Simulation summary

compound	symmetry	case	theory	remark	ω_max(Γ) [1/cm]
C1 Hg1 N2	#14	(010) plane strained biaxially by +3%	rVV10	without LO-TO splitting	2035